Simulation summary

Calculations on AsMgPSn [Cc] with r2SCAN+rVV10 and r2SCAN (remark: signs depend on the cell's orientation) yield a piezoelectric strain coefficient d31 of -1.4 pC/N, a piezoelectric strain coefficient d32 of 1.5 pC/N, a piezoelectric strain coefficient d33 of 0.0 pC/N and a piezoelectric strain coefficient d35 of 0.6 pC/N.